| crystal | space group | method | remark | result |
|---|---|---|---|---|
| Ca2O2Cl3 | C2/m | MACE-MPA-0 (machine-learned potential) | doubtful: it relaxed to a cell whose proportions differ from the given one's by over 8% | conventional cell volume 314.7 Å³; number of atoms in the cell 14 |
| GeBi4Te7 | P-3m1 | GFN1-xTB (tight binding) | - | cell volume (Z = 1) 346.5 Å³ |
| lithium copper titanium oxide LiCuTi2O3 | P4/mmm | r²SCAN | - | cell volume V (Z = 1) 68.11 Å³ |
| NiTa2O6 (nickel tantalate) | Cmmm | MACE-MPA-0 (machine-learned potential) | not the ground state | conventional cell volume 423.0 Å³; number of formula units Z 4 |
| 3C-barium ruthenate | - | MACE-MPA-0 (machine-learned potential) | - | conventional cell volume (5 atoms) 67.10 Å³; volume per atom 13.42 Å³ |
| lead indium plutonium bromide Pb2InPuBr8 | P2/m | r2SCAN+rVV10 | - | unit cell volume 438.6 Å³; number of formula units Z 1 |
| K2PbSnBr6 | P4/mmm | PBE+D3 | - | cell volume V 400.8 Å³; number of formula units Z 1 |
| Ba2Sr2O(O2)3 | Pmma | r2SCAN+rVV10 | - | volume of the unit cell (22 atoms) 366.1 Å³; volume per atom 16.64 Å³ |
| samarium manganese aluminum oxide SmMnAlO5 | Pbam | r2SCAN+U | - | cell volume V (32 atoms) 348.5 Å³ |
| Zr-Cu-In compound Zr5Cu2In | I4/mmm | PBEsol | - | unit cell volume 305.4 Å³; number of formula units Z 2 |
| lutetium zirconium titanium phosphide LuZrTi2P2 | I4mm | MACE-MPA-0 (machine-learned potential) | - | volume of the conventional unit cell (12 atoms) 206.6 Å³ |
| 1T-tin diselenide | P-3m1 | PET-OMat-S+D3(BJ) (machine-learned potential) | - | unit cell volume 77.16 Å³; number of formula units Z 1 |